## Ga₂In₄P₃As₃ (P3m1)
PBEsol results
conventional cell volume (12 atoms): 299.4 Å³
volume per atom: 24.95 Å³

## HfBaAs₂ (R3̄m)
SevenNet-0 (machine-learned potential) results
cell volume (hexagonal axes): 327.5 Å³
number of formula units Z: 3
volume per atom: 27.29 Å³

## CdMgTe₂ (Cm)
PET-OMat-S (machine-learned potential) results
unit cell volume (8 atoms): 283.4 Å³
volume per atom: 35.42 Å³

## TiTaN2 (P63/mmc)
r2SCAN results
conventional cell volume (Z = 2): 80.56 Å³

## Au₃K₃As₂ (R3̄m)
HSE06 results
cell volume V (hexagonal axes): 683.5 Å³
number of formula units Z: 3
volume per atom: 28.48 Å³

## thorium oxyselenide (ThOSe) (P4/nmm)
PBE results
cell volume V (6 atoms): 115.9 Å³

## AlCoSrO₆ (P3̄1c)
r2SCAN results
unit cell volume: 226.1 Å³
number of formula units Z: 2

## Fe₂NaKBr₈ (P3̄)
r2SCAN+U+rVV10 results
unit cell volume: 380.2 Å³
number of formula units Z: 1
volume per atom: 31.68 Å³

## Mo₃Ta₄ (P6/mmm)
r2SCAN-L results
cell volume (7 atoms): 123.1 Å³

## TaPd (P4/nmm)
PBEsol results
volume of the unit cell (Z = 2): 64.44 Å³

## La2NiN2 (Fmmm)
r2SCAN results
volume of the conventional unit cell: 339.9 Å³
number of atoms in the cell: 20

## cubic sodium tantalate
r2SCAN results
unit cell volume (5 atoms): 61.57 Å³
volume per atom: 12.31 Å³

## Au₂Cu₂Se₇ (P1̄)
r2SCAN+rVV10 results
cell volume V (11 atoms): 278.7 Å³
volume per atom: 25.34 Å³

## Ta₃ZrC₄ (R3̄m)
SevenNet-l3i5 (machine-learned potential) results
conventional cell volume (hexagonal axes): 280.5 Å³
number of atoms in the cell: 24

## Al₂MgSe₂Te₂ (C2)
PET-MAD-S 1.6 (machine-learned potential) results
cell volume: 406.9 Å³
number of atoms in the cell: 14

## Cu2ZnGeS4 (Ama2)
PET-OMat-S (machine-learned potential) results
unit cell volume: 622.4 Å³
number of atoms in the cell: 32

## BaRuGe2 (P21/m)
r2SCAN results
unit-cell volume (8 atoms): 180.4 Å³

## NiPt7Cu (Imm2)
PBEsol results
conventional cell volume: 254.9 Å³
number of atoms in the cell: 18

## In₂ZnSeS₃ (Cm)
HSE06 results
volume of the unit cell: 351.3 Å³
number of formula units Z: 2

## Zn₂Mg₂CdO₅ (C2)
PBEsol results
unit cell volume: 252.3 Å³
number of atoms in the cell: 20
volume per atom: 12.62 Å³

## hcp yttrium
SevenNet-0 (machine-learned potential) results
cell volume (2 atoms): 65.09 Å³

## chlormanganokalite (potassium hexachloromanganate(II))
r2SCAN results
cell volume V (hexagonal axes, 66 atoms): 1847 Å³

## AlV (Cm)
PBEsol results
unit cell volume: 167.9 Å³
number of atoms in the cell: 12
volume per atom: 13.99 Å³

## Zn₃MgLa₄ (Im3̄m)
PBE results
volume of the unit cell: 442.7 Å³
number of formula units Z: 2

## LiSr3TaO6 (R-3c)
r2SCAN results
unit cell volume (hexagonal axes, Z = 6): 931.3 Å³

## LaAu3SiAl (P2/m)
PBEsol results
unit cell volume: 114.2 Å³
number of atoms in the cell: 6

## Hf₄SnC₂Bi (P6̄m2)
r2SCAN results
cell volume: 142.0 Å³
number of formula units Z: 1

## IrSiTe (P2₁/c)
PET-OMAD-S+D3(BJ) (machine-learned potential) results
cell volume V (12 atoms): 223.2 Å³

## hafnium pyroarsenate (HfAs₂O₇) (P2₁)
r2SCAN results
unit cell volume: 1234 Å³
number of atoms in the cell: 80

## orthorhombic perovskite lanthanum scandate
PET-OMat-S+D3(BJ) (machine-learned potential) results
volume of the conventional unit cell: 265.8 Å³
number of formula units Z: 4

## Ga₄PtMg (I4/mcm)
r2SCAN+rVV10 results
unit cell volume: 417.6 Å³
number of atoms in the cell: 24
volume per atom: 17.40 Å³

## ZnHf (P4/nmm)
PBEsol results
conventional cell volume: 70.16 Å³
number of formula units Z: 2